Calculations on Ag$_2$CuSbSe$_4$ (I-42m) with r2SCAN+rVV10 yield a ħω_p of 1.00 eV, an rms electron group velocity at E$_F$ of 2.86 ×10⁵ m/s, a product of resistivity and mean free path of 147 ×10⁻¹⁶ Ω m², a smallest intraband plasma frequency of 0.89 eV, a largest intraband plasma frequency of 1.06 eV and a resistivity–mean free path product along the best axis of 141 ×10⁻¹⁶ Ω m².
With DFT-r2SCAN, we obtain for intermetallic NiPdCu$_2$ (P4/mmm) a ħω_p of 4.46 eV, an rms electron group velocity at E$_F$ of 4.04 ×10⁵ m/s, a product of resistivity and mean free path of 12.2 ×10⁻¹⁶ Ω m², a smallest intraband plasma frequency of 4.44 eV, a largest intraband plasma frequency of 4.47 eV and a resistivity–mean free path product along the best axis of 11.6 ×10⁻¹⁶ Ω m².
Calculations on Sc$_3$Te$_2$Se (C2/m) with DFT-r2SCAN yield a ħω_p of 1.89 eV, an rms electron group velocity at E$_F$ of 2.81 ×10⁵ m/s, a product of resistivity and mean free path of 44.4 ×10⁻¹⁶ Ω m², a smallest intraband plasma frequency of 1.40 eV, a largest intraband plasma frequency of 2.26 eV and a resistivity–mean free path product along the best axis of 32.6 ×10⁻¹⁶ Ω m².
Calculations on titanium molybdenum germanide (TiMoGe) (Pnma) with DFT-r2SCAN yield a ħω_p of 3.16 eV, an rms electron group velocity at E$_F$ of 3.70 ×10⁵ m/s, a product of resistivity and mean free path of 19.4 ×10⁻¹⁶ Ω m², a smallest intraband plasma frequency of 2.83 eV, a largest intraband plasma frequency of 3.37 eV and a resistivity–mean free path product along the best axis of 17.1 ×10⁻¹⁶ Ω m².
Calculations on BaCuAs2 (Fmm2) with DFT-r2SCAN yield a ħω_p of 3.01 eV, an rms electron group velocity at E$_F$ of 3.53 ×10⁵ m/s, a product of resistivity and mean free path of 20.6 ×10⁻¹⁶ Ω m², a smallest intraband plasma frequency of 1.14 eV, a largest intraband plasma frequency of 3.73 eV and a resistivity–mean free path product along the best axis of 14.2 ×10⁻¹⁶ Ω m².
Calculations on barium platinum silver germanide (Ba$_2$Pt$_3$AgGe$_4$) (P-4m2) with DFT-r2SCAN yield a ħω_p of 4.14 eV, an rms electron group velocity at E$_F$ of 5.31 ×10⁵ m/s, a product of resistivity and mean free path of 16.0 ×10⁻¹⁶ Ω m², a smallest intraband plasma frequency of 2.93 eV, a largest intraband plasma frequency of 4.63 eV and a resistivity–mean free path product along the best axis of 12.6 ×10⁻¹⁶ Ω m².
With DFT-r2SCAN, we obtain for intermetallic Mo$_5$Pt$_3$ (Cmmm) a ħω_p of 4.88 eV, an rms electron group velocity at E$_F$ of 4.61 ×10⁵ m/s, a product of resistivity and mean free path of 10.6 ×10⁻¹⁶ Ω m², a smallest intraband plasma frequency of 4.13 eV, a largest intraband plasma frequency of 5.32 eV and a resistivity–mean free path product along the best axis of 9.21 ×10⁻¹⁶ Ω m².
With DFT-r2SCAN, we obtain for intermetallic Pd$_4$Pt$_2$Au (C2/m) a ħω_p of 4.68 eV, an rms electron group velocity at E$_F$ of 2.96 ×10⁵ m/s, a product of resistivity and mean free path of 8.68 ×10⁻¹⁶ Ω m², a smallest intraband plasma frequency of 4.31 eV, a largest intraband plasma frequency of 5.00 eV and a resistivity–mean free path product along the best axis of 7.98 ×10⁻¹⁶ Ω m².
With DFT-r2SCAN, we obtain for calcium gallium silicide (Ca$_2$GaSi$_3$) (Fmmm) a ħω_p of 4.62 eV, an rms electron group velocity at E$_F$ of 6.38 ×10⁵ m/s, a product of resistivity and mean free path of 15.6 ×10⁻¹⁶ Ω m², a smallest intraband plasma frequency of 3.11 eV, a largest intraband plasma frequency of 5.23 eV and a resistivity–mean free path product along the best axis of 12.6 ×10⁻¹⁶ Ω m².
Calculations on Nb$_3$CSb (Cmcm) with DFT-r2SCAN yield a ħω_p of 3.58 eV, an rms electron group velocity at E$_F$ of 4.06 ×10⁵ m/s, a product of resistivity and mean free path of 16.4 ×10⁻¹⁶ Ω m², a smallest intraband plasma frequency of 3.03 eV, a largest intraband plasma frequency of 3.99 eV and a resistivity–mean free path product along the best axis of 13.5 ×10⁻¹⁶ Ω m².
Calculations on intermetallic CaMg$_{14}$Cu (Amm2) with DFT-r2SCAN yield a ħω_p of 4.83 eV, an rms electron group velocity at E$_F$ of 7.11 ×10⁵ m/s, a product of resistivity and mean free path of 16.1 ×10⁻¹⁶ Ω m², a smallest intraband plasma frequency of 4.01 eV, a largest intraband plasma frequency of 5.34 eV and a resistivity–mean free path product along the best axis of 13.9 ×10⁻¹⁶ Ω m².
Calculations on intermetallic Zr$_2$CuAg (Pmma) with DFT-r2SCAN yield a ħω_p of 4.51 eV, an rms electron group velocity at E$_F$ of 5.06 ×10⁵ m/s, a product of resistivity and mean free path of 12.9 ×10⁻¹⁶ Ω m², a smallest intraband plasma frequency of 4.19 eV, a largest intraband plasma frequency of 4.69 eV and a resistivity–mean free path product along the best axis of 11.9 ×10⁻¹⁶ Ω m².